Task: estimate the phonons at Γ and the response to a field (r²SCAN) result for cubic silver molybdate (temperature: 900, bands: hse06, carriers: electrons, doping: 19).
Answer: static permittivity, as AMSET was given it 10.0 and polar phonon's effective energy 28 meV

Task: estimate the phonons at Γ and the response to a field (r²SCAN) result for Ba2SrC4N2 (P21/c) (temperature: 900, bands: hse06, carriers: electrons, doping: 19).
Answer: static permittivity, as AMSET was given it 16.8 and polar phonon's effective energy 34 meV

Task: estimate the phonons at Γ and the response to a field (r²SCAN+rVV10) result for MgSb$_2$Te$_2$Se$_2$ (R-3m, rhombohedral) (temperature: 300, bands: hse06, carriers: electrons, doping: 19).
Answer: static permittivity, as AMSET was given it 68.1 and polar phonon's effective energy 21 meV

Q: What does phonons at Γ and the response to a field (r²SCAN) give for BaMg$_2$Sb$_2$ (P-3m1, trigonal) (temperature: 300, bands: hse06, carriers: electrons, doping: 19)?
A: The static permittivity, as AMSET was given it is 14.5 and the polar phonon's effective energy is 21 meV.